Computed values

* SrCa₂BN₃ (P4/mmm, tetragonal): r2SCAN me* in the ab plane 0.48 m₀, me*[001] 0.31 m₀
* wurtzite MgTe: r2SCAN+rVV10 me* in the ab plane 0.21 m₀, me*[001] 0.19 m₀
* V₆O₅F₁₉ (Cm, monoclinic): r2SCAN+U+rVV10 effective mass of electrons in the [101] direction 3.3 m₀
* Ag₃NpCl₇ (Cm, monoclinic): r2SCAN+rVV10 effective electron mass at 6° to the c direction 3.9 m₀, effective electron mass in the b direction 9.6 m₀, electron effective mass at 6° from the normal to the bc plane 17 m₀
* KNaCo₂Br₈ (P1, triclinic): r2SCAN+U+rVV10 effective mass of electrons along the crystallographic a axis 4.1 m₀
* FeSn₂V₃(PO₄)₆ (P1, triclinic): r2SCAN+U effective electron mass at 8° to the [101] direction 9.4 m₀, effective electron mass at 20° to the a direction 46 m₀
* K3DyHo2O6 (C2/m): r2SCAN electron m* at 10° relative to the a–b plane normal 0.66 m₀, electron mass transverse to that direction 0.67 m₀
* HfNb₃(PO₄)₆ (R3, rhombohedral): r2SCAN me* in the ab plane 4.2 m₀, me*[001] 5.0 m₀
* C₂H₈NBr (P2₁/m, monoclinic): r2SCAN+rVV10 effective electron mass in the b direction 0.55 m₀, effective electron mass at 21° to the a direction 0.71 m₀, effective electron mass at 6° to the [101] direction 1.6 m₀
* Li3PS4 (Pmn21): r2SCAN effective mass of electrons along the crystallographic a axis 0.54 m₀, effective electron mass in the b direction 1.2 m₀, me*[001] 3.9 m₀
* Li₂AgAsO₄ (I4̄2m, tetragonal): r2SCAN me* in the ab plane 0.40 m₀, me*[001] 0.41 m₀
* K4Er3InO8 (R-3m): r2SCAN me* in the ab plane 0.35 m₀, me*[001] 0.54 m₀
* Sr₃ErRhO₆ (R3̄c, rhombohedral): r2SCAN me* in the ab plane 6.6 m₀, me*[001] 4.3 m₀
* ZnNi₃B₄O₁₀ (P1, triclinic): r2SCAN+U effective mass of electrons along the crystallographic a axis 5.0 m₀
* Pd(SO₄)₂·2H₂O (P2₁/c, monoclinic): r2SCAN+rVV10 electron m* at 20° relative to the a–b plane normal 8.0 m₀, effective electron mass in the b direction 15 m₀, effective electron mass at 20° to the a direction 31 m₀
* Na₃TeCl₇ (Cm, monoclinic): r2SCAN+rVV10 effective electron mass in the b direction 2.6 m₀, effective electron mass at 4° to the a direction 2.8 m₀, electron m* at 4° relative to the a–b plane normal 9.6 m₀
* Y₃GaSe₆ (Cmc2₁, orthorhombic): r2SCAN+rVV10 me*[001] 0.55 m₀, effective electron mass in the b direction 0.75 m₀, effective mass of electrons along the crystallographic a axis 1.4 m₀
* K2AgCeCl8 (P-1): r2SCAN+rVV10 effective mass of electrons in the [101] direction 20 m₀
* HgGeI₂ (R3m, rhombohedral): r2SCAN+rVV10 me* in the ab plane 0.25 m₀, me*[001] 0.72 m₀
* K3LiPu2O6 (C2/m): r2SCAN effective mass of electrons along the crystallographic a axis 4.3 m₀
* C₁₇H₁₅NO₄ (P1, triclinic): r2SCAN+rVV10 electron effective mass at 9° from the normal to the bc plane 5.6 m₀, effective electron mass at 17° to the [011̄] direction 8.7 m₀, effective electron mass at 14° to the [011] direction 24 m₀
* NH₄(H₂O₂)F (Pnma, orthorhombic): r2SCAN+rVV10 me*[001] 0.68 m₀, effective mass of electrons along the crystallographic a axis 15 m₀, effective electron mass in the b direction 17 m₀
* CsCeNb₂O₇ (P4/mmm, tetragonal): r2SCAN+U me* in the ab plane 0.38 m₀
* KSn₃Br₇ (C2/m, monoclinic): r2SCAN+rVV10 effective electron mass at 5° to the [101] direction 0.26 m₀, effective electron mass in the b direction 0.35 m₀, effective electron mass at 21° to the c direction 2.4 m₀
* SbPoBr (P3m1, trigonal): r2SCAN+rVV10 me* in the ab plane 0.11 m₀, me*[001] 0.17 m₀
* Na2SnGeBr6 (R3): r2SCAN+rVV10 me* in the ab plane 0.98 m₀, me*[001] 0.75 m₀
* C8H10O4 (P-1): r2SCAN+rVV10 effective electron mass along a direction 7° from [010] 1.9 m₀, electron effective mass at 20° from the normal to the bc plane 5.9 m₀, electron m* at 9° relative to the a–b plane normal 17 m₀
* CaLaCoFeO₆ (Pc, monoclinic): r2SCAN+U effective electron mass in the b direction 0.94 m₀, effective electron mass at 5° to the a direction 1.0 m₀, electron m* at 5° relative to the a–b plane normal 1.2 m₀
* RbVBr₃ (P6₃/mmc, hexagonal): r2SCAN+U+rVV10 me* in the ab plane 3.8 m₀, me*[001] 9.9 m₀
* BaPt(PO₄)₂ (C2/m, monoclinic): r2SCAN effective electron mass in the b direction 0.79 m₀, effective electron mass at 3° to the [101̄] direction 3.8 m₀, effective electron mass at 2° to the [101] direction 26 m₀
* K3EuV2O8 (P21/m): r2SCAN effective electron mass in the b direction 8.0 m₀
* ScTi₂O₅ (Cc, monoclinic): r2SCAN+U electron effective mass at 7° from the normal to the bc plane 5.0 m₀, effective electron mass at 7° to the c direction 6.5 m₀, effective electron mass in the b direction 7.6 m₀